DFT results

compound; space group; system; method; remark; result
SbPS4; P-1; interstitial H; r²SCAN+rVV10 with HSE06 band edges; -; "E_ZPL (electron capture, initial charge 0) 1.52 eV; reorganisation energy λ for electron capture by a centre of charge 0 0.75 eV; average phonon energy ⟨ħω⟩ for electron trapping at a defect of charge 0 32 meV; lower-bound Huang-Rhys factor for capture of an electron by the defect with charge 0 23.3; classical barrier for nonradiative electron capture in the 0 charge state 0.20 eV; free-to-bound emission peak (radiative electron capture, initial q = 0) 0.77 eV"
CsNiInCl6; P312; -; r²SCAN+U+rVV10; -; "μ_Ni 1.69 Bohr magnetons; μ_Cl 0.04 Bohr magnetons"
Ca5YZn6; Cmmm; -; r²SCAN; -; "G 28.0 GPa; Young's modulus E 68.2 GPa; lateral contraction ratio ν 0.22; ρ_calc 3.93 g/cm^3; hydrostatic bulk modulus 40.6 GPa; universal elastic anisotropy (A_U) 0.56"
ScPd3Cu2; Cmmm; -; r²SCAN; -; "plasma energy 3.37 eV; √⟨v_F²⟩ 3.97 ×10⁵ m/s; λ × ρ_0 20.1 ×10⁻¹⁶ Ω m²; smallest principal plasma frequency 2.83 eV; ħω_p (max) 4.12 eV; ρλ along the most favorable axis 14.5 ×10⁻¹⁶ Ω m²"
Ca2RhZn; Amm2; -; r²SCAN; -; "shortest Rh–Zn distance 2.47 Å; shortest Ca–Rh distance 3.02 Å; shortest Ca–Zn distance 3.03 Å"
Tl5I5Br; C2/m; -; r²SCAN+rVV10; -; "average QTAIM charge of Tl 0.62 e; average QTAIM charge of I -0.49 e; average QTAIM charge of Br -0.64 e"
amorphous (ZnO)0.655(Ga2O3)0.17(ZrO2)0.175; -; -; r²SCAN+rVV10; a learned potential made the glass; "amorphous limit of thermal conductivity (Cahill–Pohl) at 300 K 0.99 W/m·K; Cahill-Pohl minimum thermal conductivity at high temperature 1.1 W/m·K; longitudinal wave velocity 5.33 km/s; shear wave velocity 2.68 km/s"
KNiIO6; P312; at 300 K; r²SCAN; -; "a-axis lattice thermal conductivity of a single 100 nm grain 9.2 W/m·K; intragranular κ_lat along the b axis (grain size 100 nm) 9.2 W/m·K; κ_L along c in a single 100 nm grain 1.1 W/m·K"
YPd2Pt; P4/mmm; -; r²SCAN; -; "400–700 nm absorption cross section per volume of a sphere in water in the small-particle limit 9.6 μm²/μm³; 700–1350 nm absorption cross section per volume of a sphere in water in the small-particle limit 6.0 μm²/μm³"
delafossite AgScO2; R-3m; electrons in the conduction band; HSE06 with spin–orbit coupling; -; "maximum S²σ/τ at 300 K 4.6 ×10¹⁰ W/(m K² s); maximum S²σ/τ at 600 K 18 ×10¹⁰ W/(m K² s); maximum S²σ/τ at 900 K 44 ×10¹⁰ W/(m K² s)"
chromium gallium carbide (Cr2GaC); P63/mmc; -; r²SCAN; -; μ_spin(Cr) 1.84 Bohr magnetons
PtN2; Pa-3; at 600 K; r²SCAN; -; "median mean free path of heat-carrying phonons 230 nm; median group velocity v_g of the heat carriers 3.7 km/s; median phonon scattering time for heat-carrying modes 49 ps"
BiCrNbO6; Cmm2; -; r²SCAN+U; -; "Nb 4d PDOS per atom integrated over occupied states 2.5; VBM-referenced center of mass of the occupied Nb 4d partial DOS -4.81 eV; O 2p PDOS per atom integrated over occupied states 4.9; VBM-referenced center of mass of the occupied O 2p partial DOS -3.64 eV"
BaInGe2S6; C2/c; -; r²SCAN+rVV10; -; "Ba 5p PDOS per atom integrated over occupied states 6.0; E_F-referenced center of mass of the occupied Ba 5p partial DOS -13.37 eV; In 5s PDOS per atom integrated over occupied states 0.9; E_F-referenced center of mass of the occupied In 5s partial DOS -7.61 eV; In 5p PDOS per atom integrated over occupied states 1.5; Ge 4s PDOS per atom integrated over occupied states 1.3"
MgCdSi2As4; I-4; -; Boltzmann equation in the hybrid HSE06; -; "off-diagonal fraction κ_OD/κ_L at 300 K from phonon Boltzmann transport at the HSE06 level 1.00 %; κ_ph anisotropy ratio (max/min, 300 K, HSE06-BTE) 1.12; smallest eigenvalue of κ_lat (HSE06, phonon BTE, T = 300 K) 9.68 W/m·K; mean ratio of phonon linewidth to phonon frequency at 300 K from the Boltzmann equation with HSE06 force constants 0.70 %; average lattice thermal conductivity at 300 K (HSE06) 10.5 W/m·K"
Sr2MgPt4Zn3; P-4m2; -; r²SCAN; -; bulk modulus K 94 GPa
wurtzite gallium mononitride; P63mc; point defect O_N, defect formation energy minimized over growth conditions; r²SCAN with HSE06 band edges; further charges may be stable; defect formation energy with E_F halfway between the VBM and CBM -0.25 eV
SrCa2V2O8; R-3; -; r²SCAN+U; -; calculated electronic band gap 4.1 eV
GeSiP2; R3m; -; r²SCAN; -; magnetic moment per atom 0.0 Bohr magnetons per atom
Ca5Si2N6; C2/c; electrons in the conduction band; r²SCAN with spin–orbit coupling; -; "thermoelectric power (TEP) at 300 K with doping of 1e+18 per cubic centimetre -406 uV/K; thermoelectric power (TEP) at 300 K with doping of 1e+19 per cubic centimetre -216 uV/K; thermoelectric power (TEP) at 300 K with doping of 1e+20 per cubic centimetre -91 uV/K; thermoelectric power (TEP) at 300 K with doping of 1e+21 per cubic centimetre -42 uV/K"
KPrS2; R-3m; -; r²SCAN+rVV10; -; "B/G 1.57; speed of sound (longitudinal) 4.75 km/s; S-wave velocity V_S 2.79 km/s; v_m 3.09 km/s; Debye temp. 303 K; minimum lattice contribution to the thermal conductivity 0.62 W/m·K"
IrPtB; Fdd2; -; r²SCAN; -; "V_zz at the B nucleus -0.68 ×10²¹ V/m²; EFG asymmetry parameter η at the B site 0.84; magnitude of e²qQ/h at the B site 0.672 MHz; highest ν_NQR(B) 0.373 MHz"
BaSrCaSeO6; F-43m; -; r²SCAN; -; "Raman shift of the strongest line 745 1/cm; percentage contribution of the strongest mode to the total integrated Raman intensity 50; scattering efficiency per unit path length and solid angle of the strongest Raman peak 160 ×10⁻⁹ per cm per sr; Raman efficiency summed over all modes 310 ×10⁻⁹ per cm per sr; isotropic average of the electronic dielectric tensor 3.73"
Sr3Pt2Zn9; Immm; -; r²SCAN; -; "real permittivity ε′ at 633 nm -12; ε_2 at 633 nm 14"
In2Sn2Te5; C2/m; -; r²SCAN+rVV10; -; "V_zz at the In nucleus -8.70 ×10²¹ V/m²; EFG asymmetry parameter η at the In site 0.16; magnitude of e²qQ/h at the In site 162 MHz; highest ν_NQR(In) 27.0 MHz; V_zz at the Sn nucleus 2.42 ×10²¹ V/m²; EFG asymmetry parameter η at the Sn site 0.34"
La3Ir2In3; P-62m; -; r²SCAN; -; "perceptual lightness L* 81; a* coordinate in CIELAB color space 0.00; CIE b* 12; colour coordinate C* (CIELAB) 12"
EuAm3V4O16; P-4m2; -; r²SCAN; -; volume per atom 14 A^3/atom
Tl2ThSe3; C2/m; -; r²SCAN+rVV10; -; "density-of-states mass of conduction electrons 1.3 m_e; 300 K effective density of conduction-band states N_C 3.6e+19 per cm³; gap to the next-higher conduction band 0.18 eV; hole effective mass 0.65 m_e; density of states effective mass of holes 0.67 m_e; effective DOS N_v (T = 300 K) 1.4e+19 per cm³"
Pd5Au2Ga; I4/mmm; -; r²SCAN; -; bulk modulus K 172 GPa
Y2Pd9Sn; P4/mmm; -; r²SCAN; -; N(E_F) 0.33 per eV per atom
Ruddlesden–Popper NaNdTiO4; P4/nmm; self-trapped hole (STH); r²SCAN; The perfect crystal gains by a distortion that a defect or a carrier set off in another calculation, so it is probably unstable at 0 K, and these numbers are for the undistorted form; "trapping energy E_trap 0.51 eV; level energy relative to the VBM (E − E_VBM) 1.64 eV; lattice distortion energy 1.13 eV; barrier height for site-to-site hopping 0.06 eV"
Co2Si-type distrontium germanide; -; -; r²SCAN; -; "Sr RMS displacement per axis at 298 K 0.128 Å; Ge RMS displacement per axis at 298 K 0.118 Å"